Simulation summary

When PtAu2Al6 (Immm, orthorhombic) is calculated with r2SCAN, harmonic, the band-edge frequency ratio f_upper/f_lower of the first phononic bandgap calculated with r2SCAN (1 if no gap exists) is 1.48, the r2SCAN zero-point vibrational energy is 38.1 meV/atom and the r2SCAN phonon entropy S_ph(298 K) is 266.4 J/(mol K). When GdNi3Al9 (R32, rhombohedral) is calculated with r2SCAN, harmonic, the band-edge frequency ratio f_upper/f_lower of the first phononic bandgap calculated with r2SCAN (1 if no gap exists) is 1.05, the r2SCAN zero-point vibrational energy is 45.9 meV/atom and the r2SCAN phonon entropy S_ph(298 K) is 313 J/(mol K). We ran r2SCAN, harmonic on Nb3Al2C (P4132) and found that its band-edge frequency ratio f_upper/f_lower of the first phononic bandgap calculated with r2SCAN (1 if no gap exists) is 1.03, its r2SCAN zero-point vibrational energy is 53.8 meV/atom and its r2SCAN phonon entropy S_ph(298 K) is 132.0 J/(mol K). When Li5Al4 (P-3m1, trigonal) is calculated with r2SCAN, harmonic, the band-edge frequency ratio f_upper/f_lower of the first phononic bandgap calculated with r2SCAN (1 if no gap exists) is 1, the r2SCAN zero-point vibrational energy is 50.4 meV/atom and the r2SCAN phonon entropy S_ph(298 K) is 197.1 J/(mol K). When AcAu5 (P6/mmm, hexagonal) is calculated with r2SCAN, harmonic, the band-edge frequency ratio f_upper/f_lower of the first phononic bandgap calculated with r2SCAN (1 if no gap exists) is 1, the r2SCAN zero-point vibrational energy is 14.0 meV/atom and the r2SCAN phonon entropy S_ph(298 K) is 325.8 J/(mol K). We ran r2SCAN+rVV10, harmonic on Ca3CdTe4 (P-43m, cubic) and found that its band-edge frequency ratio f_upper/f_lower of the first phononic bandgap calculated with r2SCAN (1 if no gap exists) is 1.05, its r2SCAN zero-point vibrational energy is 21.5 meV/atom and its r2SCAN phonon entropy S_ph(298 K) is 368.0 J/(mol K). We ran r2SCAN, harmonic on NaBa2Sr2SiS4 (I-4, tetragonal) and found that its band-edge frequency ratio f_upper/f_lower of the first phononic bandgap calculated with r2SCAN (1 if no gap exists) is 1.03, its r2SCAN zero-point vibrational energy is 28.8 meV/atom and its r2SCAN phonon entropy S_ph(298 K) is 360 J/(mol K). When LiBC (P63/mmc, hexagonal) is calculated with r2SCAN, harmonic, the band-edge frequency ratio f_upper/f_lower of the first phononic bandgap calculated with r2SCAN (1 if no gap exists) is 1, the r2SCAN zero-point vibrational energy is 118.4 meV/atom and the r2SCAN phonon entropy S_ph(298 K) is 24.9 J/(mol K). We ran r2SCAN+rVV10, harmonic on Y2Bi4O8Te (P4/mmm, tetragonal) and found that its band-edge frequency ratio f_upper/f_lower of the first phononic bandgap calculated with r2SCAN (1 if no gap exists) is 1, its r2SCAN zero-point vibrational energy is 48.9 meV/atom and its r2SCAN phonon entropy S_ph(298 K) is 412 J/(mol K). When Zr2AuC (P63/mmc, hexagonal) is calculated with r2SCAN, harmonic, the band-edge frequency ratio f_upper/f_lower of the first phononic bandgap calculated with r2SCAN (1 if no gap exists) is 1.88, the r2SCAN zero-point vibrational energy is 43.2 meV/atom and the r2SCAN phonon entropy S_ph(298 K) is 124.0 J/(mol K). When Ba2HfS4 (I4/mmm, tetragonal) is calculated with r2SCAN+rVV10, harmonic, the band-edge frequency ratio f_upper/f_lower of the first phononic bandgap calculated with r2SCAN (1 if no gap exists) is 1.16, the r2SCAN zero-point vibrational energy is 29.2 meV/atom and the r2SCAN phonon entropy S_ph(298 K) is 266.0 J/(mol K). When Sc2Zr2Ta7C9 (R-3m, rhombohedral) is calculated with r2SCAN, harmonic, the band-edge frequency ratio f_upper/f_lower of the first phononic bandgap calculated with r2SCAN (1 if no gap exists) is 1.29, the r2SCAN zero-point vibrational energy is 68.8 meV/atom and the r2SCAN phonon entropy S_ph(298 K) is 384 J/(mol K). We ran r2SCAN, harmonic on D019 Co3Pt (P63/mmc, hexagonal) and found that its band-edge frequency ratio f_upper/f_lower of the first phononic bandgap calculated with r2SCAN (1 if no gap exists) is 1.07, its r2SCAN zero-point vibrational energy is 35.3 meV/atom and its r2SCAN phonon entropy S_ph(298 K) is 119.2 J/(mol K). We ran r2SCAN, harmonic on Hf6Zr7AsN12 (P-6m2) and found that its band-edge frequency ratio f_upper/f_lower of the first phononic bandgap calculated with r2SCAN (1 if no gap exists) is 1.61, its r2SCAN zero-point vibrational energy is 61.7 meV/atom and its r2SCAN phonon entropy S_ph(298 K) is 530 J/(mol K). We ran r2SCAN, harmonic on W3Si4 (I4/mmm, tetragonal) and found that its band-edge frequency ratio f_upper/f_lower of the first phononic bandgap calculated with r2SCAN (1 if no gap exists) is 1.23, its r2SCAN zero-point vibrational energy is 49.0 meV/atom and its r2SCAN phonon entropy S_ph(298 K) is 160.3 J/(mol K). When Li13W15N28 (P-3, trigonal) is calculated with r2SCAN, harmonic, the band-edge frequency ratio f_upper/f_lower of the first phononic bandgap calculated with r2SCAN (1 if no gap exists) is 1.02, the r2SCAN zero-point vibrational energy is 74.9 meV/atom and the r2SCAN phonon entropy S_ph(298 K) is 907 J/(mol K). We ran r2SCAN+rVV10, harmonic on Zn3Sn2P4Te (I-4m2, tetragonal) and found that its band-edge frequency ratio f_upper/f_lower of the first phononic bandgap calculated with r2SCAN (1 if no gap exists) is 1.44, its r2SCAN zero-point vibrational energy is 37.6 meV/atom and its r2SCAN phonon entropy S_ph(298 K) is 317 J/(mol K). When Ba2PdZn (Amm2, orthorhombic) is calculated with r2SCAN+rVV10, harmonic, the band-edge frequency ratio f_upper/f_lower of the first phononic bandgap calculated with r2SCAN (1 if no gap exists) is 1.17, the r2SCAN zero-point vibrational energy is 14.8 meV/atom and the r2SCAN phonon entropy S_ph(298 K) is 206.0 J/(mol K). We ran r2SCAN, harmonic on Fe13Ge3 (Pm-3m, cubic) and found that its band-edge frequency ratio f_upper/f_lower of the first phononic bandgap calculated with r2SCAN (1 if no gap exists) is 1, its r2SCAN zero-point vibrational energy is 37.3 meV/atom and its r2SCAN phonon entropy S_ph(298 K) is 461 J/(mol K). When ScW2Re2C4 (P-3m1, trigonal) is calculated with r2SCAN, harmonic, the band-edge frequency ratio f_upper/f_lower of the first phononic bandgap calculated with r2SCAN (1 if no gap exists) is 1.22, the r2SCAN zero-point vibrational energy is 74.1 meV/atom and the r2SCAN phonon entropy S_ph(298 K) is 158.4 J/(mol K). When Li2CuNi7TiO11 (P1) is calculated with harmonic phonons (r2SCAN, with PBEsol+U's Born charges), the band-edge frequency ratio f_upper/f_lower of the first phononic bandgap calculated with r2SCAN (1 if no gap exists) is 1, the r2SCAN zero-point vibrational energy is 60.9 meV/atom, the r2SCAN phonon entropy S_ph(298 K) is 411 J/(mol K), the r2SCAN harmonic phonon heat capacity at 298 K is 440 J/(mol K) and the C_V per unit volume at 298 K (r²SCAN, harmonic) is 3.71 MJ/(m³·K). When Mg2HgCdS4 (I-42m, tetragonal) is calculated with r2SCAN, harmonic, the band-edge frequency ratio f_upper/f_lower of the first phononic bandgap calculated with r2SCAN (1 if no gap exists) is 1.04, the r2SCAN zero-point vibrational energy is 37.9 meV/atom and the r2SCAN phonon entropy S_ph(298 K) is 260.0 J/(mol K). When HgCdBr4 (R-3m, rhombohedral) is calculated with r2SCAN+rVV10, harmonic, the band-edge frequency ratio f_upper/f_lower of the first phononic bandgap calculated with r2SCAN (1 if no gap exists) is 1, the r2SCAN zero-point vibrational energy is 17.6 meV/atom and the r2SCAN phonon entropy S_ph(298 K) is 291.0 J/(mol K). We ran r2SCAN, harmonic on Mg2NbN3 (C2/c, monoclinic) and found that its band-edge frequency ratio f_upper/f_lower of the first phononic bandgap calculated with r2SCAN (1 if no gap exists) is 1, its r2SCAN zero-point vibrational energy is 76.5 meV/atom and its r2SCAN phonon entropy S_ph(298 K) is 90.0 J/(mol K). When Ba2PdSi (P21/m) is calculated with r2SCAN, harmonic, the band-edge frequency ratio f_upper/f_lower of the first phononic bandgap calculated with r2SCAN (1 if no gap exists) is 1.61, the r2SCAN zero-point vibrational energy is 20.3 meV/atom and the r2SCAN phonon entropy S_ph(298 K) is 186.4 J/(mol K). When In3GaO6 (R-3, rhombohedral) is calculated with r2SCAN, harmonic, the band-edge frequency ratio f_upper/f_lower of the first phononic bandgap calculated with r2SCAN (1 if no gap exists) is 1.01, the r2SCAN zero-point vibrational energy is 63.1 meV/atom and the r2SCAN phonon entropy S_ph(298 K) is 196 J/(mol K). We ran r2SCAN, harmonic on Ca3Cd2As2Se2 (R-3m, rhombohedral) and found that its band-edge frequency ratio f_upper/f_lower of the first phononic bandgap calculated with r2SCAN (1 if no gap exists) is 1, its r2SCAN zero-point vibrational energy is 25.3 meV/atom and its r2SCAN phonon entropy S_ph(298 K) is 342.0 J/(mol K). We ran r2SCAN+rVV10, harmonic on Mg2CdSeS2 (Cmc21, orthorhombic) and found that its band-edge frequency ratio f_upper/f_lower of the first phononic bandgap calculated with r2SCAN (1 if no gap exists) is 1.03, its r2SCAN zero-point vibrational energy is 38.4 meV/atom and its r2SCAN phonon entropy S_ph(298 K) is 186.6 J/(mol K). When Mo2Si (I4/mcm, tetragonal) is calculated with r2SCAN, harmonic, the band-edge frequency ratio f_upper/f_lower of the first phononic bandgap calculated with r2SCAN (1 if no gap exists) is 1.22, the r2SCAN zero-point vibrational energy is 46.0 meV/atom and the r2SCAN phonon entropy S_ph(298 K) is 75.3 J/(mol K). When Mg31MnO32 (Pm-3m, cubic) is calculated with harmonic phonons (r2SCAN, with PBEsol+U's Born charges), the band-edge frequency ratio f_upper/f_lower of the first phononic bandgap calculated with r2SCAN (1 if no gap exists) is 1, the r2SCAN zero-point vibrational energy is 73.7 meV/atom, the r2SCAN phonon entropy S_ph(298 K) is 877 J/(mol K) and the r2SCAN harmonic phonon heat capacity at 298 K is 1178 J/(mol K). We ran r2SCAN, harmonic on Na2Cd2OTe2 (I4/mmm, tetragonal) and found that its band-edge frequency ratio f_upper/f_lower of the first phononic bandgap calculated with r2SCAN (1 if no gap exists) is 1.12, its r2SCAN zero-point vibrational energy is 24.6 meV/atom and its r2SCAN phonon entropy S_ph(298 K) is 290.5 J/(mol K). When Zn4PdO5 (P42/mmc, tetragonal) is calculated with r2SCAN, harmonic, the band-edge frequency ratio f_upper/f_lower of the first phononic bandgap calculated with r2SCAN (1 if no gap exists) is 1.34, the r2SCAN zero-point vibrational energy is 60.4 meV/atom and the r2SCAN phonon entropy S_ph(298 K) is 218 J/(mol K).